{"compound": "ZrCuSi (zirconium copper silicide)", "space_group": "No. 62", "method": "TM", "remark": "doubtful: it includes the strain energy of another functional's geometry", "ΔE_f [eV/atom]": -0.77}
{"compound": "KIrF6 (potassium iridium fluoride)", "space_group": "No. 166", "method": "mBEEF", "remark": "doubtful: it includes the strain energy of another functional's geometry", "ΔE_f [eV/atom]": -2.05}
{"compound": "Y-Rh-Zn compound Y2Rh5Zn5", "space_group": "No. 47", "method": "r²SCAN", "ΔE_f [eV/atom]": -0.57}
{"compound": "Mn3.75V1.25SiB2", "space_group": "I4/mcm", "system": "random alloy", "method": "r²SCAN", "ΔE_f [eV/atom]": -0.44}
{"compound": "Zn7S3Te4", "space_group": "No. 44", "method": "AM05", "remark": "doubtful: it includes the strain energy of another functional's geometry", "ΔE_f [eV/atom]": -0.50}
{"compound": "ordered Mg0.5Zn0.5Rh", "space_group": "No. 225", "method": "r²SCAN", "ΔE_f [eV/atom]": -0.45}
{"compound": "NaSnI3 (sodium tin iodide)", "space_group": "No. 36", "method": "HSE06+D3", "ΔE_f [eV/atom]": -0.86}
{"compound": "LaAu2InO4", "space_group": "P-1", "method": "r²SCAN", "ΔE_f [eV/atom]": -1.76}
{"compound": "Ag2ZrCl6 (silver zirconium chloride)", "space_group": "No. 148", "method": "vdW-DF3-opt1", "ΔE_f [eV/atom]": -1.37}
{"compound": "Mg-Ni-Sn compound Mg3Ni8Sn", "space_group": "No. 160", "method": "r²SCAN", "ΔE_f [eV/atom]": -0.13}
{"compound": "In2BiSb", "space_group": "P-4m2", "method": "PBEsol+D3", "ΔE_f [eV/atom]": -0.01}
{"compound": "In4Al2NAs5", "space_group": "No. 6", "method": "MACE-MPA-0 (machine-learned potential)", "ΔE_f [eV/atom]": -0.20}
{"compound": "ordered Y2Se0.5S2.5", "space_group": "No. 8", "method": "GGA-PBEsol", "ΔE_f [eV/atom]": -2.10}
{"compound": "Rh3PdSn4", "space_group": "Pm", "method": "r²SCAN", "ΔE_f [eV/atom]": -0.50}
{"compound": "Ti-V-Pd compound TiVPd", "space_group": "No. 129", "method": "r²SCAN", "ΔE_f [eV/atom]": -0.37}
{"compound": "CuSnOF7", "space_group": "No. 2", "method": "r²SCAN+rVV10", "ΔE_f [eV/atom]": -2.00}